Calculated properties

When lead cadmium indium telluride (PbCdIn2Te4) (C2) is calculated with r2SCAN+rVV10, the volume of the conventional unit cell (Z = 2) is 509.0 Å³.

When zinc beryllium oxide (ZnBe15O16) (P-4m2) is calculated with r²SCAN, the unit cell volume (32 atoms) is 227.2 Å³.

We ran r²SCAN on samarium palladium antimonide (Sm3Pd3Sb4) (I-43d) and found that its unit cell volume (40 atoms) is 957.2 Å³.

When B2 LuZn (Pm-3m) is calculated with GGA-PBEsol, the unit cell volume is 40.51 Å³ and the number of atoms in the cell is 2.

When ruthenium molybdenum fluoride (RuMoF6) (Fm-3m) is calculated with r2SCAN+U, the volume of the unit cell is 528.3 Å³ and the number of formula units Z is 4.

When WNbSi2 (P4mm) is calculated with MS-B86bl, the volume of the conventional unit cell is 58.87 Å³ and the number of formula units Z is 1.

When InSiS (R-3m) is calculated with r2SCAN+rVV10, the volume of the conventional unit cell (hexagonal axes, 18 atoms) is 438.3 Å³.

We ran r2SCAN+D3(BJ) on half-Heusler LiZnAs (F-43m) and found that its cell volume V is 201.4 Å³, its number of formula units Z is 4 and its volume per atom is 16.78 Å³.

When CaAuZn2Ge (I4mm) is calculated with GGA-PBEsol, the volume of the unit cell is 188.9 Å³, the number of atoms in the cell is 10 and the volume per atom is 18.89 Å³.

When calcium gallium oxide (CaGa2O4) (P2_1/c) is calculated with r²SCAN, the volume of the conventional unit cell is 740.3 Å³ and the number of atoms in the cell is 56.

We ran SevenNet-0 (machine-learned potential) on intermetallic HfTiWPd (P4mm) and found that its volume of the conventional unit cell is 69.36 Å³ and its number of formula units Z is 1.

We ran GGA-PBEsol on cadmium sulfide (CdS) (P3_121) (remark: doubtful: the cell may not be fully relaxed) and found that its volume of the conventional unit cell (Z = 3) is 131.8 Å³ and its volume per atom is 21.97 Å³.

We ran r2SCAN+rVV10 on palladium niobium sulfide (PdNb7S16) (Pmma) and found that its unit cell volume (Z = 2) is 929.8 Å³.

We ran EAM (force field) on B2 AlPd and found that its unit cell volume (2 atoms) is 32.17 Å³.

We ran PET-OMat-S (machine-learned potential) on Mg5PbSe4Te2 (P3m1) and found that its volume of the unit cell (12 atoms) is 376.5 Å³.

When Ir4Zn3Sn (I4/mmm) is calculated with HSE06, the cell volume (16 atoms) is 229.4 Å³.

We ran rev-vdW-DF2 on anti-La2O3-type Mg3Sb2 and found that its volume of the conventional unit cell (5 atoms) is 131.2 Å³.

We ran optB88-vdW on downeyite (SeO2) and found that its unit-cell volume is 362.4 Å³, its number of formula units Z is 8 and its volume per atom is 15.10 Å³.

When barium bismuth niobium oxide (Ba2BiNbO6) (P4/mmm) is calculated with SevenNet-0 (machine-learned potential), the cell volume V (10 atoms) is 163.5 Å³ and the volume per atom is 16.35 Å³.

When intermetallic LaRhAl4 (Cmcm) is calculated with r²SCAN, the unit cell volume (24 atoms) is 464.2 Å³.

We ran r2SCAN+rVV10 on tantalum indium carbide (Ta2InC) (R3m) and found that its unit cell volume (hexagonal axes, Z = 3) is 184.0 Å³.

When intermetallic TaPd2 (I4/mmm) is calculated with TM, the unit cell volume (6 atoms) is 93.91 Å³ and the volume per atom is 15.65 Å³.

We ran LDA on intermetallic CrFeCoCu (F-43m) (remark: doubtful: the cells may be in different spin or electronic states, so their differences needn't come from the stated change) and found that its cell volume (Z = 4) is 171.3 Å³.

We ran r2SCAN+rVV10 on Bi2Rb3SbTe6 (C2/m) and found that its unit-cell volume (24 atoms) is 906.7 Å³.

We ran GGA-PBEsol on Ni2WVHf2Si6 (Cm) and found that its volume of the conventional unit cell (24 atoms) is 342.8 Å³.

We ran r2SCAN+D3(BJ)-ATM on Na3VS2Se2 (Cmm2) and found that its unit cell volume (Z = 2) is 643.7 Å³.

When HfGe4SiN8 (C2/m) is calculated with GGA-PBE, the unit cell volume is 296.0 Å³, the number of atoms in the cell is 28 and the volume per atom is 10.57 Å³.

We ran r²SCAN on intermetallic ScRh3Be (Pm-3m) and found that its unit cell volume is 70.70 Å³, its number of formula units Z is 1 and its volume per atom is 14.14 Å³.

When tantalum tungsten oxide (Ta2W2O11) (C2/m) is calculated with r2SCAN+rVV10, the cell volume V is 412.8 Å³ and the number of atoms in the cell is 30.

We ran r²SCAN on lithium zinc gallium oxide (LiZn2GaO4) (Pc) and found that its unit cell volume (Z = 2) is 179.7 Å³.

When BiSbTe3 (P21/m) is calculated with PBE+D3(BJ), the volume of the unit cell (Z = 2) is 325.5 Å³.

We ran MACE-MPA-0 (machine-learned potential) on intermetallic URuGa5 (P4/mmm) (remark: not the ground state) and found that its volume of the unit cell is 129.7 Å³, its number of formula units Z is 1 and its volume per atom is 18.52 Å³.